We ran r²SCAN shifted to the HSE06 gap + spin-orbit coupling on monoclinic Al₂FrF₇ (space group #10) and found that its n (λ = 589 nm, E at 45° to a) is 1.42, its RI at 589 nm (30° from the c axis) is 1.43 and its real part of the refractive index for E ∥ b at 589 nm is 1.45. We ran r2SCAN meta-GGA on rhombohedral Ag₄Mg₂CaSr (space group #166) and found that its occupation n_4d per Ag atom is 9.9 and its band center ε_4d − E_F of occupied Ag states is -5.19 eV. When PbFe(BO3)2 (space group R-3) is calculated with HSE06 hybrid DFT, the calculated minimum direct energy gap is 1.91 eV. When tetragonal CmZnAl₃ (space group #107) is calculated with r2SCAN meta-GGA, the Cm 6d electron count per atom (filled states) is 2.6, the centroid of the occupied Cm 6d PDOS (E_F = 0) is -2.73 eV, the Cm 5f electron count per atom (filled states) is 7.1, the centroid of the occupied Cm 5f PDOS (E_F = 0) is -3.91 eV, the occupation n_3d per Zn atom is 9.9 and the band center ε_3d − E_F of occupied Zn states is -8.15 eV. We ran r²SCAN+rVV10 with HSE06 band edges on rhombohedral Al₂O₃ (011̄2) deposited on Ca₂Al₂O₅ (010) and found that its VBO (Al₂O₃ − Ca₂Al₂O₅) is -0.894 eV and its CBO (Al₂O₃ − Ca₂Al₂O₅) is 2.01 eV. When triclinic MnNaKSe₃ (space group #2) is calculated with r²SCAN+rVV10, the occupation n_3p per K atom is 6.0, the band center ε_3p − E_F of occupied K states is -13.65 eV, the occupation n_3d per Mn atom is 5.4, the band center ε_3d − E_F of occupied Mn states is -3.11 eV, the occupation n_4p per Se atom is 4.8 and the band center ε_4p − E_F of occupied Se states is -2.23 eV. When Pcca BiGaO3(001) on F-43m GaAs(110) is calculated with r²SCAN+rVV10, the ideal work of separation is 1.03 J/m2, the d_min (film–substrate) is 1.91 Å and the interface dipole is -0.312 eV. When the (101̄0) surface of trigonal VMg₂O₃ (space group #164) (top layer MgO, then VO, from the bulk band edges) is calculated with HSE06 hybrid DFT, the E_vac − E_CBM is 1.36 eV. We ran r2SCAN meta-GGA on cubic Cu₄AlTa (space group #216) and found that its mass density is 9.784 g cm⁻³, its nearest-neighbor distance averaged over all atoms is 2.538 Å, its cell length a is 6.795 Å and its mean distance between the aluminum site and the 16 closest atoms is 2.849 Å. When triclinic Cd₃ZnMg₂O₆ (space group #1) is calculated with HSE06 hybrid DFT, the calculated band gap is 2.24 eV. When protoenstatite (magnesium metasilicate) is calculated with r2SCAN meta-GGA, the r2SCAN gap without SOC is 5.55 eV. As measured, MgSiO3 (enstatite, Pbca) has a band gap of 8.8 eV (300 K, normal-incidence specular reflectance). We ran r²SCAN+rVV10 on Re (0001)/TiO₂ (101) (anatase structure) (remark: this method failed a lab check: a work of adhesion's change between two substrates) and found that its ideal work of separation is 1.24 J/m2, its work of adhesion (limited to the metal's work of cohesion) is 1.24 J/m2 and its θ_c is 128 °. When orthorhombic Zn₅AuCa₂ (space group #63) is calculated with r2SCAN meta-GGA, the occupation n_5d per Au atom is 9.8, the band center ε_5d − E_F of occupied Au states is -4.72 eV, the occupation n_3d per Zn atom is 10 and the band center ε_3d − E_F of occupied Zn states is -7.49 eV. We ran r²SCAN with HSE06's shift on amorphous Zr64Si20Hf16 oxide (remark: a learned potential made the glass) and found that its calculated Tauc gap is 5.32 eV and its refractive index at 633 nm is 2.037. When RbCuCdF6 (space group Imma) is calculated with r2SCAN meta-GGA, the hull distance is 6 meV/atom, the energy of cohesion is 3.52 eV atom⁻¹ and the mass density is 4.58 g cm⁻³. We ran HSE06 + spin-orbit coupling on the Al₀.₆₈₇₅Ga₀.₃₁₂₅As₀.₁₈₇₅Sb₀.₈₁₂₅–InₓGa₁₋ₓAs (x = 0.8125) heterointerface on GaSb(001) and found that its CBO (In₀.₈₁₂₅Ga₀.₁₈₇₅As − Al₀.₆₈₇₅Ga₀.₃₁₂₅As₀.₁₈₇₅Sb₀.₈₁₂₅) is -1.288 eV, its VBO (Al₀.₆₈₇₅Ga₀.₃₁₂₅As₀.₁₈₇₅Sb₀.₈₁₂₅ − In₀.₈₁₂₅Ga₀.₁₈₇₅As) is 0.173 eV, its calculated energy gap of Al₀.₆₈₇₅Ga₀.₃₁₂₅As₀.₁₈₇₅Sb₀.₈₁₂₅ is 1.337 eV and its calculated energy gap of In₀.₈₁₂₅Ga₀.₁₈₇₅As is 0.221 eV. When Mg2Cu4SiGeS6Se2 (space group Cm) (at 5 GPa) is calculated with WC, the m_h* (harmonic average over directions) is 0.498 m_e. We ran r2SCAN meta-GGA on orthorhombic OsCe₃ (space group #62) and found that its cerium 5d density of states at the Fermi energy per eV per cerium atom is 0.69, its cerium 4f density of states at the Fermi energy per eV per cerium atom is 1.39 and its osmium 5d density of states at the Fermi energy per eV per osmium atom is 0.25. When monoclinic AlIn₂LaSe₆ (space group #15) is calculated with r²SCAN+rVV10, the occupation n_5d per La atom is 1.7, the occupation n_4f per La atom is 0.2, the VBM-referenced center of mass of the occupied La 4f partial DOS is -1.40 eV, the occupation n_5s per In atom is 1.0, the VBM-referenced center of mass of the occupied In 5s partial DOS is -6.02 eV and the occupation n_5p per In atom is 1.5. We ran r2SCAN meta-GGA on Mg4InGa15 (space group P4/mmm) and found that its shortest Ga–Ga distance is 2.92 Å, its minimum indium–gallium bond distance d_min is 2.92 Å and its minimum magnesium–gallium bond distance d_min is 2.92 Å. When tetragonal AlCa₂ (space group #139) is calculated with r2SCAN meta-GGA, the unscreened Drude plasma energy is 4.58 eV, the lowest principal unscreened plasma frequency is 4.39 eV, the lowest plasmon excitation energy is 10.82 eV, the LSPR quality factor −ε′/ε″ (λ = 633 nm) is 1.1, the solar absorptivity of the opaque material is 34 % and the luminous transmittance of a 10 nm thick film is 53 %. We ran r²SCAN+U on trigonal Mo₃CsO₈ (space group #164) and found that its total magnetic moment per atom is 0.00 μB per atom. We ran r²SCAN+rVV10 on TbAs (100) grown on ThCl₄ (001) and found that its d_min (film–substrate) is 2.84 Å and its interface dipole is -0.43 eV. When YTi2N3 (space group P-3m1) (on the lattice of YHf2N3) is calculated with r2SCAN meta-GGA, the lowest zone-center optical phonon frequency (negative if imaginary) is 90.85 cm^-1. When monoclinic Sc₄Y₃S₈ (space group #12) is calculated with r2SCAN meta-GGA, the lightness (L*) is 48, the a* (CIELAB colour) is 37, the b* is 26 and the CIELAB chroma is 45. We ran r²SCAN shifted to the HSE06 gap on trigonal Rb₃CmV₂O₈ (space group #164) and found that its ordinary refractive index at 589 nm is 1.86 and its n_c(589 nm) is 1.90. We ran r²SCAN+rVV10 on orthorhombic VAgK₂S₄ (space group #70) and found that its mass density is 2.99 g cm⁻³. We ran HSE06 + spin-orbit coupling on negative charge carriers (e⁻) in anorthite (CAS2) (space group #2) and found that its Seebeck coefficient S at T = 900 K and doping concentration 1e+18 cm⁻³ is -540 μV K⁻¹, its Seebeck coefficient S at T = 900 K and doping concentration 1e+19 cm⁻³ is -343 μV K⁻¹ and its Seebeck coefficient S at T = 900 K and doping concentration 1e+20 cm⁻³ is -161 μV K⁻¹. When orthorhombic Rh₅Mn (space group #38) is calculated with r2SCAN meta-GGA, the D(E_F) is 1.38 per eV per atom. When P-3m1 Ti2O(0001) on Pnma SrZnO2(001) is calculated with r²SCAN+rVV10, the d_min (film–substrate) is 1.92 Å and the interface dipole is 1.49 eV. We ran r2SCAN meta-GGA on tetragonal PtLa₂KO₅ (space group #127) and found that its total magnetic moment per atom is 0.00 μB per atom. We ran r²SCAN+U shifted to the HSE06 gap on orthorhombic Pu₂CoCdO₈ (space group #65) and found that its refractive index n_a at 589 nm is 2.64, its real part of the refractive index for E ∥ b at 589 nm is 2.30 and its n_c(589 nm) is 7.37.